First-principles data

Compound & Space group & Case & Method & Result \\
\hline
Zr$_2$TiNiPd$_3$As$_4$ & Pm & - & r²SCAN & stiffness coefficient c$_{44}$ 58.6 GPa; stiffness coefficient c$_{55}$ 54.2 GPa; stiffness coefficient c$_{66}$ 72.2 GPa; stiffness coefficient c$_{15}$ 0.6 GPa; stiffness coefficient c$_{25}$ -3.3 GPa; stiffness coefficient c$_{35}$ -6.9 GPa \\
W5MoAl2 & P-4m2 & neutral Al vacancy, 32-atom cell & HSE06 & density of electronic states g(E) within roughly 0.4 eV on either side of the Fermi level 0.292 states/eV per atom \\
CH$_2$N$_6$O$_2$ & P$\bar{1}$ & - & r2SCAN+rVV10 & rigidity modulus 7.5 GPa; modulus of elasticity 19.4 GPa; negative ratio of transverse to axial strain 0.29; mass density 1.83 g/cm³; bulk modulus B 14.9 GPa; universal anisotropy index A^U 2.7 \\
Cs$_2$Mo$_7$O$_{22}$ & C2/c & - & r²SCAN & stiffness coefficient c$_{11}$ 29.0 GPa; stiffness coefficient c$_{12}$ 16.3 GPa; stiffness coefficient c$_{13}$ 20.5 GPa; stiffness coefficient c$_{22}$ 79.4 GPa; stiffness coefficient c$_{23}$ 12.0 GPa; stiffness coefficient c$_{33}$ 49.0 GPa \\